Formula & Space group & Method & Volume of the unit cell (24 atoms) [Å³] \\
\hline
Ni$_2$CuAuSn$_8$ & I4/mmm & r²SCAN & 525.6 \\
SnSi3O8 & C2 & rigid-ion Morse (force field) & 354.4 \\